First-principles data

[r²SCAN+rVV10] Pt2Te5Y2 [R-3m, no. 166]: cell volume V (hexagonal axes, 27 atoms) = 776.2 Å³
[r²SCAN] ordered Ta0.5Nb1.5O5 [Pm, no. 6]: cell volume V = 240.5 Å³, number of atoms in the cell = 14, volume per atom = 17.18 Å³